Calculated properties

1. Zr2Cu4Se3S3 (Cm): GGA-PBEsol unit-cell volume 463.5 Å³, number of formula units Z 2, volume per atom 19.31 Å³
2. TlGeI3 (R3m): r²SCAN unit cell volume (hexagonal axes) 653.6 Å³, number of atoms in the cell 15